Simulation summary

Calculations on wurtzite zinc monoselenide [P63mc] with DFT-LDA yield a unit cell volume (4 atoms) of 87.31 Å³ and a volume per atom of 21.83 Å³.
With GGA-PBEsol, we obtain for trigonal Al2NP [P3m1] a cell volume V (4 atoms) of 59.77 Å³ and a volume per atom of 14.94 Å³.